Simulation summary

- Ta3Mo2 (space group R-3m): EAM (force field) unit cell volume (hexagonal axes, 15 atoms) 255.2 Å³
- RuAu (space group No. 164): BEEF-vdW conventional cell volume 65.29 Å³, number of formula units Z 2
- LiMo2O4 (space group No. 227): MACE-MPA-0 (machine-learned potential) unit cell volume 733.5 Å³, number of formula units Z 8, volume per atom 13.10 Å³
- Ba4P2O (space group No. 14): HSEsol unit-cell volume (Z = 2) 430.1 Å³
- 1T'-tantalum ditelluride (space group No. 12): optB88-vdW volume of the conventional unit cell (18 atoms) 490.0 Å³, volume per atom 27.22 Å³
- Ba2SrPbTe4 (space group No. 10): MS2 unit-cell volume (Z = 1) 316.3 Å³, volume per atom 39.53 Å³
- TaV2C (space group No. 63): MACE-MPA-0 (machine-learned potential) unit-cell volume 191.8 Å³, number of formula units Z 4, volume per atom 11.99 Å³
- TaNiB2 (space group No. 62): GGA-PBEsol volume of the unit cell 150.3 Å³, number of atoms in the cell 16, volume per atom 9.391 Å³
- HfZr3 (space group No. 187): SevenNet-0 (machine-learned potential) volume of the conventional unit cell (4 atoms) 92.94 Å³, volume per atom 23.23 Å³
- Pb2HfSnO6 (space group P4/mmm): PET-MAD-S 1.6 (machine-learned potential) volume of the conventional unit cell 138.3 Å³, number of atoms in the cell 10, volume per atom 13.83 Å³
- BaCaCo2Fe2O7 (space group No. 1): r²SCAN+U conventional cell volume (26 atoms) 361.4 Å³, volume per atom 13.90 Å³
- Zr2PtPd (space group No. 31): SevenNet-l3i5 (machine-learned potential) cell volume 154.4 Å³, number of atoms in the cell 8, volume per atom 19.29 Å³
- Mg3Zn3S2Te4 (space group No. 156): MACE-MPA-0 (machine-learned potential) unit cell volume (Z = 1) 344.1 Å³, volume per atom 28.68 Å³
- BiInSe2Te (space group No. 160): SevenNet-l3i5+D3(BJ) (machine-learned potential) unit cell volume (hexagonal axes, Z = 3) 416.3 Å³
- GaNbO4 (space group P-4m2): MACE-MPA-0+D3(BJ) (machine-learned potential) unit cell volume (Z = 1) 62.82 Å³, volume per atom 10.47 Å³
- Ti2TaMo (space group No. 216): r²SCAN cell volume (Z = 4) 269.6 Å³, volume per atom 16.85 Å³